Calculated properties

paraelectric SbSI by vdW-DF-cx -> elastic constant C11 36.6 GPa, elastic constant C13 9.0 GPa
HfNb₆P₄ (P6̄m2) by DFT (PBEsol) (remark: doubtful: the cell is unstable against strain in DFT) -> elastic constant C11 218.8 GPa, elastic constant C12 265.6 GPa, elastic constant C13 148.9 GPa, elastic constant C33 270.8 GPa, elastic constant C44 87.73 GPa
NiHgC₆N₆ (Fm3̄m), cell parameters taken from NiZnC₆N₆ by r2SCAN meta-GGA -> elastic constant C11 168.2 GPa, elastic constant C12 64.34 GPa, elastic constant C44 -9.54 GPa
BaSrRhSi (R3m) by PET-OMat-S (machine-learned potential) -> elastic constant C11 53.48 GPa, elastic constant C12 30.18 GPa, elastic constant C13 0.27 GPa, elastic constant C33 -0.10 GPa, elastic constant C44 -0.13 GPa